{"compound": "La2Pt3Ga6", "space_group": "P-62m", "method": "DFT-r2SCAN", "5d-projected local density of states at the Fermi level per eV per lanthanum atom": 0.66, "4f-projected local density of states at the Fermi level per eV per lanthanum atom": 0.088, "5d-projected local density of states at the Fermi level per eV per platinum atom": 0.22, "4s-projected local density of states at the Fermi level per eV per gallium atom": 0.052, "4p-projected local density of states at the Fermi level per eV per gallium atom": 0.40}